Simulation summary

KEuPSe4 (P21/m) was studied in vdW-DF3-opt2, where its cell volume equals 393.7 Å³ and its number of atoms in the cell equals 14.